Computed values

DFT-r2SCAN gives Ag₅PO₄Se (P4/nmm) a C_V,m at 50 K of 96 J/(mol K), a C_V,m at 100 K of 154 J/(mol K), a C_V,m at 200 K of 201 J/(mol K), a C_V,m at 298 K of 226 J/(mol K), a C_V,m at 600 K of 256 J/(mol K) and a C_V,m at 1000 K of 267 J/(mol K). DFT-r2SCAN predicts that InSrAsO (P6₃mc) has a C_V,m at 50 K of 31.2 J/(mol K), a C_V,m at 100 K of 60.0 J/(mol K), a C_V,m at 200 K of 83.6 J/(mol K), a C_V,m at 298 K of 91.2 J/(mol K), a C_V,m at 600 K of 97.6 J/(mol K) and a C_V,m at 1000 K of 98.8 J/(mol K). In experiments on Cu2O (Pn-3m), the heat capacity is 63.64 J/(mol K). DFT-r2SCAN predicts that Cu2O (Pn-3m) has a C_V,m at 50 K of 26.7 J/(mol K), a C_V,m at 100 K of 40.5 J/(mol K), a C_V,m at 200 K of 53.4 J/(mol K), a C_V,m at 298 K of 61.5 J/(mol K), a C_V,m at 600 K of 70.5 J/(mol K) and a C_V,m at 1000 K of 73.2 J/(mol K). r²SCAN+rVV10 predicts that TaCs₃Se₄ (Pnma) has a C_V,m at 50 K of 120.8 J/(mol K), a C_V,m at 100 K of 161.6 J/(mol K), a C_V,m at 200 K of 186.4 J/(mol K), a C_V,m at 298 K of 192.8 J/(mol K), a C_V,m at 600 K of 197.6 J/(mol K) and a C_V,m at 1000 K of 199.2 J/(mol K). DFT-r2SCAN predicts that potassium metaantimonate (KSbO₃) (Fd3̄m) has a C_V,m at 50 K of 15.5 J/(mol K), a C_V,m at 100 K of 41.5 J/(mol K), a C_V,m at 200 K of 77.5 J/(mol K), a C_V,m at 298 K of 96.5 J/(mol K), a C_V,m at 600 K of 116.0 J/(mol K) and a C_V,m at 1000 K of 121.5 J/(mol K). r²SCAN+U predicts that TaHfCrO₆ (P4₂nm) has a C_V,m at 50 K of 22.5 J/(mol K), a C_V,m at 100 K of 62.1 J/(mol K), a C_V,m at 200 K of 129.6 J/(mol K), a C_V,m at 298 K of 167.4 J/(mol K), a C_V,m at 600 K of 206.1 J/(mol K) and a C_V,m at 1000 K of 217.8 J/(mol K). DFT-r2SCAN gives Sr2CrPaS6 (P21/c) a C_V,m at 50 K of 66 J/(mol K), a C_V,m at 100 K of 146 J/(mol K), a C_V,m at 200 K of 211 J/(mol K), a C_V,m at 298 K of 230 J/(mol K), a C_V,m at 600 K of 244 J/(mol K) and a C_V,m at 1000 K of 248 J/(mol K). DFT-r2SCAN gives Pt₅MgP (P4/mmm) a C_V,m at 50 K of 58.8 J/(mol K), a C_V,m at 100 K of 113.4 J/(mol K), a C_V,m at 200 K of 152.6 J/(mol K), a C_V,m at 298 K of 163.8 J/(mol K), a C_V,m at 600 K of 171.5 J/(mol K) and a C_V,m at 1000 K of 173.6 J/(mol K). r²SCAN+rVV10 predicts that Ba4SbAsO (I4mm) has a C_V,m at 50 K of 97.3 J/(mol K), a C_V,m at 100 K of 139.3 J/(mol K), a C_V,m at 200 K of 162.4 J/(mol K), a C_V,m at 298 K of 168.7 J/(mol K), a C_V,m at 600 K of 172.9 J/(mol K) and a C_V,m at 1000 K of 174.3 J/(mol K). DFT-r2SCAN gives MgSi23 (Pm-3n) a C_V,m at 50 K of 70 J/(mol K), a C_V,m at 100 K of 199 J/(mol K), a C_V,m at 200 K of 396 J/(mol K), a C_V,m at 298 K of 487 J/(mol K), a C_V,m at 600 K of 566 J/(mol K) and a C_V,m at 1000 K of 588 J/(mol K). r²SCAN+rVV10 predicts that CuAsS₂ (Pnma) has a C_V,m at 50 K of 27.6 J/(mol K), a C_V,m at 100 K of 56.4 J/(mol K), a C_V,m at 200 K of 82.8 J/(mol K), a C_V,m at 298 K of 91.2 J/(mol K), a C_V,m at 600 K of 97.6 J/(mol K) and a C_V,m at 1000 K of 98.8 J/(mol K). DFT-r2SCAN gives BiAl2S4 (P4/nnc) a C_V,m at 50 K of 40.6 J/(mol K), a C_V,m at 100 K of 82.6 J/(mol K), a C_V,m at 200 K of 130.9 J/(mol K), a C_V,m at 298 K of 151.2 J/(mol K), a C_V,m at 600 K of 168.0 J/(mol K) and a C_V,m at 1000 K of 172.2 J/(mol K). r²SCAN+rVV10 predicts that C₁₄H₁₆N₁₄Zn (C2/m) has a C_V,m at 50 K of 103 J/(mol K), a C_V,m at 100 K of 202 J/(mol K), a C_V,m at 200 K of 320 J/(mol K), a C_V,m at 298 K of 428 J/(mol K), a C_V,m at 600 K of 706 J/(mol K) and a C_V,m at 1000 K of 886 J/(mol K). DFT-r2SCAN predicts that MnSrPF (P4/nmm) has a C_V,m at 50 K of 19.6 J/(mol K), a C_V,m at 100 K of 52.0 J/(mol K), a C_V,m at 200 K of 82.0 J/(mol K), a C_V,m at 298 K of 90.8 J/(mol K), a C_V,m at 600 K of 97.6 J/(mol K) and a C_V,m at 1000 K of 98.8 J/(mol K). DFT-r2SCAN predicts that LiInC₂N₄ (Pbcn) has a C_V,m at 50 K of 21.6 J/(mol K), a C_V,m at 100 K of 60.8 J/(mol K), a C_V,m at 200 K of 109.6 J/(mol K), a C_V,m at 298 K of 133.6 J/(mol K), a C_V,m at 600 K of 166.4 J/(mol K) and a C_V,m at 1000 K of 183.2 J/(mol K). DFT-r2SCAN gives AuAsO₄ (C2/c) a C_V,m at 50 K of 22.8 J/(mol K), a C_V,m at 100 K of 49.2 J/(mol K), a C_V,m at 200 K of 84.6 J/(mol K), a C_V,m at 298 K of 106.8 J/(mol K), a C_V,m at 600 K of 135.0 J/(mol K) and a C_V,m at 1000 K of 144.0 J/(mol K).